Calculated properties

Ba₃ScMo₂O₉ in Cm; r2SCAN+U; second-order elastic constant C46 6.4 GPa
Ag₂B₂Se₃S in C2; r²SCAN; second-order elastic constant C11 93.7 GPa; second-order elastic constant C12 60.3 GPa; second-order elastic constant C13 63.1 GPa; second-order elastic constant C22 132 GPa; second-order elastic constant C23 73.7 GPa; second-order elastic constant C33 131 GPa
YRh₄ZnGa₂ in P4/mmm; r²SCAN; second-order elastic constant C11 269 GPa; second-order elastic constant C12 119 GPa; second-order elastic constant C13 132 GPa; second-order elastic constant C33 265 GPa; second-order elastic constant C44 69.1 GPa; second-order elastic constant C66 84.2 GPa
Mg₈ZnN₆ in P6₃/mcm; r²SCAN; second-order elastic constant C11 233 GPa; second-order elastic constant C12 99.1 GPa; second-order elastic constant C13 50.2 GPa; second-order elastic constant C33 226 GPa; second-order elastic constant C44 82.9 GPa
Mg4MnPd5 in P4/mmm; r²SCAN; second-order elastic constant C11 179 GPa; second-order elastic constant C12 56.1 GPa; second-order elastic constant C13 95.5 GPa; second-order elastic constant C33 140 GPa; second-order elastic constant C44 72.0 GPa; second-order elastic constant C66 49.5 GPa
Ba₄PtTi₂O₁₀ in Cmce; r²SCAN; second-order elastic constant C44 56.6 GPa; second-order elastic constant C55 44.9 GPa; second-order elastic constant C66 42.8 GPa
Al₈Si in I4/mmm; r²SCAN; second-order elastic constant C11 149 GPa; second-order elastic constant C12 63.1 GPa; second-order elastic constant C13 70.7 GPa; second-order elastic constant C33 135 GPa; second-order elastic constant C44 42.1 GPa; second-order elastic constant C66 29.8 GPa
TiCuAu in I4mm; r²SCAN; second-order elastic constant C11 172 GPa; second-order elastic constant C12 171 GPa; second-order elastic constant C13 120 GPa; second-order elastic constant C33 266 GPa; second-order elastic constant C44 80.4 GPa; second-order elastic constant C66 121 GPa
Ag₂CrO₄ in Fddd; r²SCAN; second-order elastic constant C11 89.7 GPa; second-order elastic constant C12 40.1 GPa; second-order elastic constant C13 98.0 GPa; second-order elastic constant C22 61.2 GPa; second-order elastic constant C23 34.8 GPa; second-order elastic constant C33 171 GPa
MgZn2-type UNi₂; r²SCAN; second-order elastic constant C11 237 GPa; second-order elastic constant C12 108 GPa; second-order elastic constant C13 100 GPa; second-order elastic constant C33 235 GPa; second-order elastic constant C44 50.4 GPa
Y₂Pt₃AlSi₄ in P-4m2; r²SCAN; second-order elastic constant C11 212 GPa; second-order elastic constant C12 89.9 GPa; second-order elastic constant C13 141 GPa; second-order elastic constant C33 209 GPa; second-order elastic constant C44 67.1 GPa; second-order elastic constant C66 55.8 GPa
IrBiAs in P2₁/c; r²SCAN; second-order elastic constant C11 231 GPa; second-order elastic constant C12 74.8 GPa; second-order elastic constant C13 73.0 GPa; second-order elastic constant C22 286 GPa; second-order elastic constant C23 66.6 GPa; second-order elastic constant C33 240 GPa
YCoIn₅ in P4/mmm; r²SCAN; second-order elastic constant C11 137 GPa; second-order elastic constant C12 44.0 GPa; second-order elastic constant C13 48.4 GPa; second-order elastic constant C33 135 GPa; second-order elastic constant C44 34.9 GPa; second-order elastic constant C66 44.4 GPa
TaVW₄ in P4/mmm; r²SCAN; second-order elastic constant C11 480 GPa; second-order elastic constant C12 177 GPa; second-order elastic constant C13 184 GPa; second-order elastic constant C33 464 GPa; second-order elastic constant C44 102 GPa; second-order elastic constant C66 108 GPa
Ga₃Al₇ in C2/m; r²SCAN; second-order elastic constant C46 1.6 GPa
Nb5Si3 in I4/mcm; r²SCAN; second-order elastic constant C11 393 GPa; second-order elastic constant C12 124 GPa; second-order elastic constant C13 113 GPa; second-order elastic constant C33 330 GPa; second-order elastic constant C44 91.8 GPa; second-order elastic constant C66 133 GPa
ZrRhPdZn in I-4m2; r²SCAN; second-order elastic constant C11 215 GPa; second-order elastic constant C12 151 GPa; second-order elastic constant C13 149 GPa; second-order elastic constant C33 240 GPa; second-order elastic constant C44 77.2 GPa; second-order elastic constant C66 108 GPa
Nb₇S₁₂ in C2/m; r2SCAN+rVV10; second-order elastic constant C44 10.4 GPa; second-order elastic constant C55 10.3 GPa; second-order elastic constant C66 72.2 GPa; second-order elastic constant C15 0.3 GPa; second-order elastic constant C25 -0.2 GPa; second-order elastic constant C35 0.7 GPa
CsGdMnSe₃ in Cmcm; r2SCAN+rVV10; second-order elastic constant C44 9.4 GPa; second-order elastic constant C55 24.2 GPa; second-order elastic constant C66 16.7 GPa
Mg₅In₆Ga in Immm; r²SCAN; second-order elastic constant C11 73.4 GPa; second-order elastic constant C12 35.2 GPa; second-order elastic constant C13 32.1 GPa; second-order elastic constant C22 75.0 GPa; second-order elastic constant C23 35.0 GPa; second-order elastic constant C33 76.4 GPa
BaCa7Mg5 in Imm2; r²SCAN; second-order elastic constant C11 39.3 GPa; second-order elastic constant C12 15.3 GPa; second-order elastic constant C13 11.5 GPa; second-order elastic constant C22 41.7 GPa; second-order elastic constant C23 7.6 GPa; second-order elastic constant C33 46.4 GPa
C₇H₁₆ClNO₄ in P2₁; r2SCAN+rVV10; second-order elastic constant C44 7.8 GPa; second-order elastic constant C55 13.4 GPa; second-order elastic constant C66 9.1 GPa; second-order elastic constant C15 10.2 GPa; second-order elastic constant C25 2.3 GPa; second-order elastic constant C35 3.1 GPa
Y₂SiS₅ in P2₁/c; r²SCAN; second-order elastic constant C11 102 GPa; second-order elastic constant C12 61.7 GPa; second-order elastic constant C13 41.5 GPa; second-order elastic constant C22 127 GPa; second-order elastic constant C23 37.8 GPa; second-order elastic constant C33 116 GPa
Mg₈Ga₂Ge in C2/m; r²SCAN; second-order elastic constant C11 61.6 GPa; second-order elastic constant C12 23.9 GPa; second-order elastic constant C13 40.7 GPa; second-order elastic constant C22 103 GPa; second-order elastic constant C23 33.6 GPa; second-order elastic constant C33 63.0 GPa
Mo6GeSi in Pm-3; r²SCAN; second-order elastic constant C11 481 GPa; second-order elastic constant C12 148 GPa; second-order elastic constant C44 117 GPa
Rb2Mg(SeO4)2·6H2O in P21/c; r²SCAN; second-order elastic constant C46 0.2 GPa
Mn₂InTaO₆ in R3; r2SCAN+U; second-order elastic constant C15 -6.0 GPa
YNi₂Zn₄ in P4₂/mnm; r²SCAN; second-order elastic constant C11 142 GPa; second-order elastic constant C12 97.8 GPa; second-order elastic constant C13 92.7 GPa; second-order elastic constant C33 177 GPa; second-order elastic constant C44 46.2 GPa; second-order elastic constant C66 50.0 GPa
Mn₄FeCo₁₀Si₅ in R-3m; r²SCAN; second-order elastic constant C11 431 GPa; second-order elastic constant C12 152 GPa; second-order elastic constant C13 126 GPa; second-order elastic constant C33 458 GPa; second-order elastic constant C44 113 GPa; second-order elastic constant C14 -36.2 GPa
Sr2LaAgSe4 in P2/m; r2SCAN+rVV10; second-order elastic constant C11 77.0 GPa; second-order elastic constant C12 33.6 GPa; second-order elastic constant C13 41.9 GPa; second-order elastic constant C22 91.1 GPa; second-order elastic constant C23 37.3 GPa; second-order elastic constant C33 82.0 GPa
Y₃In₅O₁₂ in Ia-3d; r²SCAN; second-order elastic constant C11 214 GPa; second-order elastic constant C12 105 GPa; second-order elastic constant C44 59.3 GPa
Yb5Au3 in I4/mcm; r²SCAN; second-order elastic constant C11 78.1 GPa; second-order elastic constant C12 38.8 GPa; second-order elastic constant C13 43.5 GPa; second-order elastic constant C33 58.6 GPa; second-order elastic constant C44 22.1 GPa; second-order elastic constant C66 23.9 GPa